formula	space group	theory	result
Na3PaGe2S6	C2/m, No. 12	r²SCAN	electron mass (at 17° from a) 35 m_e; electron mass (along b) 41 m_e
CaY2Po4	P2/m, No. 10	r²SCAN+rVV10	electron mass (along b) 0.24 m_e; electron mass (along [101]) 0.29 m_e; electron mass (along [10−1]) 2.4 m_e
alpha-Bi2Ti4O11	-	r²SCAN	electron mass (along b) 0.71 m_e; electron mass (at 2° from [101]) 2.7 m_e; electron mass (at 3° from [10−1]) 9.4 m_e
AgOCN	P21/m, No. 11	r²SCAN+rVV10	electron mass (at 27° from c) 0.92 m_e; electron mass (at 27° from the normal to the bc plane) 2.1 m_e; electron mass (along b) 3.2 m_e
infinite-layer SrFeO2	-	r²SCAN+U	electron mass (in the ab plane) 0.64 m_e; electron mass (along c) 0.20 m_e
RbTl2HoBr6	R3, No. 146	r²SCAN+rVV10	electron mass (in the ab plane) 1.6 m_e; electron mass (along c) 0.91 m_e
RbBaBiO4	I4mm	r²SCAN	electron mass (in the ab plane) 0.67 m_e; electron mass (along c) 0.96 m_e
RbLuNiO3	Cmcm, No. 63	r²SCAN+U	electron mass (along a) 3.2 m_e; electron mass (along b) 13 m_e; electron mass (along c) 21 m_e
C12H16Br2O2	P-1, No. 2	r²SCAN+rVV10	electron mass (at 14° from b) 6.6 m_e; electron mass (at 14° from the normal to the ab plane) 10 m_e; electron mass (at 5° from the normal to the bc plane) 32 m_e
NaBaLaH6	P3, No. 143	r²SCAN	electron mass (in the ab plane) 1.1 m_e; electron mass (along c) 0.72 m_e
lead-tin yellow type I (Pb2SnO4)	P42/mbc, No. 135	r²SCAN	electron mass (in the ab plane) 0.34 m_e; electron mass (along c) 0.36 m_e
Ac2OsO6	P21/c	r²SCAN	electron mass (at 7° from the normal to the ab plane) 8.2 m_e; electron mass (along b) 9.3 m_e; electron mass (at 7° from a) 16 m_e